Compound	Symmetry	Theory	Remark	Total spin moment per formula unit [μB]
barium silver tantalum oxide (Ba2AgTaO5)	Pnna, orthorhombic	DFT (r2SCAN)	-	0.00
U2SbN2	I4/mmm	HISS	-	3.24
MnAsO4	P21/c, monoclinic	r2SCAN+U	-	4.00
ZrFe4Co6Pd intermetallic	P4/mmm, tetragonal	DFT (PBE)	-	19.39
calcium nickel niobium oxide (CaNi2Nb2O7)	I4/mmm, tetragonal	PBE+U	another spin order may be lower	2.11
chromium nitride (Cr4N3)	I4/mmm, tetragonal	DFT (r2SCAN)	another spin order may be lower	11.79
NpSbTe	P4/nmm, tetragonal	DFT (r2SCAN)	the magnetic order is undecided	0.00
B1 TbTe	-	DFT (r2SCAN)	4f moments left out	0.00
scandium titanium nitride (Sc4TiN5)	I4/mmm, tetragonal	DFT (r2SCAN)	-	0.00
CdPd2Te6	R-3	r2SCAN+rVV10	-	0.00
cesium copper manganese fluoride (Cs2CuMnF6)	R3m, rhombohedral	DFT (r2SCAN)	another spin order may be lower	1.0
A15 V3Ga	-	vdW-DF2	-	0.00
Sc3V2Pt3 intermetallic	P63/mcm, hexagonal	DFT (r2SCAN)	-	0.00
rubidium silver iron chloride (Rb2AgFeCl6)	I4/mmm, tetragonal	r2SCAN+U+rVV10	-	0.00
Bi4Se3S3	Pmn21, orthorhombic	r2SCAN+rVV10	-	0.00
PbCrF6	I4/m	hybrid DFT (HSE06)	another spin order may be lower	2.0